{"compound": "C₂Ge₃Pb₃", "space_group": "Cm, no. 8", "method": "BLYP", "remark": "doubtful: it relaxed to a cell whose proportions differ from the given one's by over 8%", "volume of the conventional unit cell [Å³]": 423.4, "number of formula units Z": 2}
{"compound": "orthorhombic perovskite CaNO₂Ta", "method": "HSE06", "volume of the conventional unit cell [Å³]": 243.0, "number of formula units Z": 4, "volume per atom [Å³]": 12.15}
{"compound": "In₆PdSb₂", "space_group": "P6̄2m, no. 189", "method": "r2SCAN+rVV10", "volume of the conventional unit cell (9 atoms) [Å³]": 225.3, "volume per atom [Å³]": 25.03}
{"compound": "Sc3Pt2Al", "space_group": "Immm", "method": "PBEsol", "volume of the conventional unit cell (Z = 2) [Å³]": 221.7}
{"compound": "Al₄CdGa₂La", "space_group": "P4/mmm, no. 123", "method": "TM", "volume of the conventional unit cell [Å³]": 160.7, "number of formula units Z": 1, "volume per atom [Å³]": 20.09}
{"compound": "Au3SF2", "space_group": "Immm", "method": "PBEsol", "volume of the conventional unit cell (12 atoms) [Å³]": 201.6}
{"compound": "L10 IrNb", "method": "PBEsol", "volume of the conventional unit cell (2 atoms) [Å³]": 31.09}
{"compound": "Ni₂ReTi₃", "space_group": "P4/mmm, no. 123", "method": "r²SCAN", "volume of the conventional unit cell (Z = 1) [Å³]": 83.80}
{"compound": "AlBi₃O₆", "space_group": "R3, no. 146", "method": "SevenNet-l3i5 (machine-learned potential)", "volume of the conventional unit cell (hexagonal axes, 30 atoms) [Å³]": 434.7, "volume per atom [Å³]": 14.49}
{"compound": "As₃BiHg₂Sn₂", "space_group": "C2, no. 5", "method": "PET-OMAD-S (machine-learned potential)", "volume of the conventional unit cell [Å³]": 470.8, "number of atoms in the cell": 16}
{"compound": "NbRu₂Ta₃", "space_group": "Amm2, no. 38", "method": "r²SCAN", "volume of the conventional unit cell [Å³]": 197.9, "number of atoms in the cell": 12, "volume per atom [Å³]": 16.49}
{"compound": "famatinite-type AsCu₃Se₄", "method": "r²SCAN", "volume of the conventional unit cell (Z = 2) [Å³]": 342.2, "volume per atom [Å³]": 21.39}
{"compound": "Al₄AsBP₄", "space_group": "I4̄, no. 82", "method": "MACE-MPA-0 (machine-learned potential)", "volume of the conventional unit cell [Å³]": 384.5, "number of atoms in the cell": 20}
{"compound": "AsIn₂P", "space_group": "P4̄m2, no. 115", "method": "SevenNet-l3i5+D3(BJ) (machine-learned potential)", "volume of the conventional unit cell [Å³]": 108.2, "number of formula units Z": 1, "volume per atom [Å³]": 27.05}
{"compound": "AgCu₂Ni", "space_group": "P3̄m1, no. 164", "method": "LDA", "volume of the conventional unit cell (4 atoms) [Å³]": 48.43}
{"compound": "K2Te", "space_group": "P4/nmm", "method": "PBEsol", "volume of the conventional unit cell (6 atoms) [Å³]": 239.8}
{"compound": "LiO", "space_group": "C2/m, no. 12", "method": "LDA", "volume of the conventional unit cell [Å³]": 68.21, "number of atoms in the cell": 8}
{"compound": "CaPZr", "space_group": "P4/nmm, no. 129", "method": "r²SCAN", "volume of the conventional unit cell [Å³]": 132.5, "number of formula units Z": 2}
{"compound": "Ga2GeTe", "space_group": "I-42d", "method": "r2SCANh", "volume of the conventional unit cell [Å³]": 421.4, "number of formula units Z": 4}
{"compound": "F₅FeNa₂", "space_group": "C2/c, no. 15", "method": "r2SCAN+U", "volume of the conventional unit cell (32 atoms) [Å³]": 424.6}
{"compound": "S₂SeZn₃", "space_group": "R3, no. 146", "method": "Stillinger-Weber (force field)", "volume of the conventional unit cell (hexagonal axes) [Å³]": 756.3, "number of formula units Z": 6}
{"compound": "CoBiSe", "space_group": "Pmn21", "method": "HSE06", "volume of the conventional unit cell [Å³]": 117.7, "number of atoms in the cell": 6, "volume per atom [Å³]": 19.62}
{"compound": "Eu₃Hf₃Sb₄", "space_group": "R3̄m, no. 166", "method": "r²SCAN", "volume of the conventional unit cell (hexagonal axes, 30 atoms) [Å³]": 885.9}
{"compound": "As₂Ba₃H₃SbZn₃", "space_group": "R3, no. 146", "method": "PBEsol+D3(BJ)", "volume of the conventional unit cell (hexagonal axes, 36 atoms) [Å³]": 713.3}
{"compound": "O₂Ti", "space_group": "P6₃/mmc, no. 194", "method": "PBE", "volume of the conventional unit cell [Å³]": 549.4, "number of formula units Z": 6}
{"compound": "Au₂BInS₄", "space_group": "I4̄, no. 82", "method": "r²SCAN", "volume of the conventional unit cell (Z = 2) [Å³]": 317.0}
{"compound": "NbO₄Rh", "space_group": "Cmmm, no. 65", "method": "r²SCAN", "volume of the conventional unit cell (12 atoms) [Å³]": 133.7}
{"compound": "wurtzite AsGa", "space_group": "P6₃mc, no. 186", "method": "revTPSS", "volume of the conventional unit cell [Å³]": 91.18, "number of atoms in the cell": 4}
{"compound": "LiO₆ScSn₂", "space_group": "R3, no. 146", "method": "ωB97X", "volume of the conventional unit cell (hexagonal axes) [Å³]": 348.6, "number of atoms in the cell": 30}
{"compound": "SiSn₇", "space_group": "P4̄3m, no. 215", "method": "PET-MAD-S 1.6 (machine-learned potential)", "volume of the conventional unit cell [Å³]": 266.6, "number of atoms in the cell": 8}
{"compound": "Lu₂O₇Si₂", "space_group": "Fd3̄m, no. 227", "method": "PBEsol", "volume of the conventional unit cell (88 atoms) [Å³]": 862.7}
{"compound": "BrCl₂Cs₂I₃Mg₂", "space_group": "Pm, no. 6", "method": "MACE-MPA-0 (machine-learned potential)", "volume of the conventional unit cell (10 atoms) [Å³]": 380.3}